First-principles data

DFT-r2SCAN predicts that BaNi2Si2 in Cmcm has a 1D u$_{rms}$(Ba) at 298 K of 0.108 Å, a 1D u$_{rms}$(Ni) at 298 K of 0.084 Å and a 1D u$_{rms}$(Si) at 298 K of 0.085 Å.
DFT-r2SCAN predicts that marcasite-type NiSe2 in Pnnm has a 1D u$_{rms}$(Ni) at 298 K of 0.086 Å and a 1D u$_{rms}$(Se) at 298 K of 0.079 Å.
r²SCAN+rVV10 predicts that Sr$_4$P$_2$Se in Fd$\bar{3}$m has a 1D u$_{rms}$(Sr) at 298 K of 0.126 Å, a 1D u$_{rms}$(P) at 298 K of 0.127 Å and a 1D u$_{rms}$(Se) at 298 K of 0.136 Å.
DFT-r2SCAN gives Ca$_3$GaN$_3$ in P6$_3$/m a 1D u$_{rms}$(Ca) at 298 K of 0.079 Å, a 1D u$_{rms}$(Ga) at 298 K of 0.071 Å and a 1D u$_{rms}$(N) at 298 K of 0.081 Å.
DFT-r2SCAN gives shandite-type Ni$_3$Sn$_2$S$_2$ in R$\bar{3}$m a 1D u$_{rms}$(Ni) at 298 K of 0.100 Å, a 1D u$_{rms}$(Sn) at 298 K of 0.099 Å and a 1D u$_{rms}$(S) at 298 K of 0.084 Å.
DFT-r2SCAN gives Ti3Cu3O in Fd-3m a 1D u$_{rms}$(Ti) at 298 K of 0.074 Å, a 1D u$_{rms}$(Cu) at 298 K of 0.077 Å and a 1D u$_{rms}$(O) at 298 K of 0.068 Å.
r²SCAN+rVV10 gives CsTbSiS$_4$ in P2$_1$2$_1$2$_1$ a 1D u$_{rms}$(Cs) at 298 K of 0.163 Å, a 1D u$_{rms}$(Tb) at 298 K of 0.104 Å, a 1D u$_{rms}$(Si) at 298 K of 0.101 Å and a 1D u$_{rms}$(S) at 298 K of 0.113 Å.
DFT-r2SCAN gives FeB-type TiB a 1D u$_{rms}$(Ti) at 298 K of 0.051 Å and a 1D u$_{rms}$(B) at 298 K of 0.061 Å.
DFT-r2SCAN predicts that Gd$_2$CBr in P6$_3$/mmc has a 1D u$_{rms}$(Gd) at 298 K of 0.074 Å, a 1D u$_{rms}$(C) at 298 K of 0.088 Å and a 1D u$_{rms}$(Br) at 298 K of 0.095 Å.
DFT-r2SCAN gives MgTiIn$_2$ in P4/mmm a 1D u$_{rms}$(Mg) at 298 K of 0.095 Å, a 1D u$_{rms}$(Ti) at 298 K of 0.085 Å and a 1D u$_{rms}$(In) at 298 K of 0.084 Å.
r²SCAN+U gives KV(SO4)2 in R-3 a 1D u$_{rms}$(K) at 298 K of 0.164 Å, a 1D u$_{rms}$(V) at 298 K of 0.093 Å, a 1D u$_{rms}$(S) at 298 K of 0.094 Å and a 1D u$_{rms}$(O) at 298 K of 0.118 Å.
DFT-r2SCAN predicts that ZrNi$_4$Zn in F$\bar{4}$3m has a 1D u$_{rms}$(Zr) at 298 K of 0.071 Å, a 1D u$_{rms}$(Ni) at 298 K of 0.077 Å and a 1D u$_{rms}$(Zn) at 298 K of 0.090 Å.
DFT-r2SCAN predicts that MgGaSb in Pnma has a 1D u$_{rms}$(Mg) at 298 K of 0.150 Å, a 1D u$_{rms}$(Ga) at 298 K of 0.158 Å and a 1D u$_{rms}$(Sb) at 298 K of 0.130 Å.
DFT-r2SCAN gives Pr(SO$_4$)Cl in P2$_1$/c a 1D u$_{rms}$(Pr) at 298 K of 0.085 Å, a 1D u$_{rms}$(S) at 298 K of 0.079 Å, a 1D u$_{rms}$(Cl) at 298 K of 0.100 Å and a 1D u$_{rms}$(O) at 298 K of 0.113 Å.
DFT-r2SCAN gives HfMoSi in Pnma a 1D u$_{rms}$(Hf) at 298 K of 0.057 Å, a 1D u$_{rms}$(Mo) at 298 K of 0.052 Å and a 1D u$_{rms}$(Si) at 298 K of 0.061 Å.
DFT-r2SCAN predicts that tetragonal MnCuAs in P4/nmm has a 1D u$_{rms}$(Mn) at 298 K of 0.104 Å, a 1D u$_{rms}$(Cu) at 298 K of 0.111 Å and a 1D u$_{rms}$(As) at 298 K of 0.088 Å.
DFT-r2SCAN gives In3GaO6 in Ia-3 a 1D u$_{rms}$(In) at 298 K of 0.062 Å, a 1D u$_{rms}$(Ga) at 298 K of 0.066 Å and a 1D u$_{rms}$(O) at 298 K of 0.073 Å.
r²SCAN+rVV10 gives Cs$_2$Cu$_2$TiSe$_4$ in P4$_2$/mcm a 1D u$_{rms}$(Cs) at 298 K of 0.130 Å, a 1D u$_{rms}$(Cu) at 298 K of 0.123 Å, a 1D u$_{rms}$(Ti) at 298 K of 0.090 Å and a 1D u$_{rms}$(Se) at 298 K of 0.107 Å.
r²SCAN+rVV10 gives vacancy-ordered double perovskite Rb$_2$PdBr$_6$ a 1D u$_{rms}$(Rb) at 298 K of 0.171 Å, a 1D u$_{rms}$(Pd) at 298 K of 0.118 Å and a 1D u$_{rms}$(Br) at 298 K of 0.165 Å.
DFT-r2SCAN gives PtIn$_6$Ge$_2$O$_9$ in Fm$\bar{3}$m a 1D u$_{rms}$(Pt) at 298 K of 0.068 Å, a 1D u$_{rms}$(In) at 298 K of 0.078 Å, a 1D u$_{rms}$(Ge) at 298 K of 0.067 Å and a 1D u$_{rms}$(O) at 298 K of 0.089 Å.
DFT-r2SCAN gives Y$_3$Ag$_2$Al$_7$ in R$\bar{3}$m a 1D u$_{rms}$(Y) at 298 K of 0.078 Å, a 1D u$_{rms}$(Ag) at 298 K of 0.091 Å and a 1D u$_{rms}$(Al) at 298 K of 0.082 Å.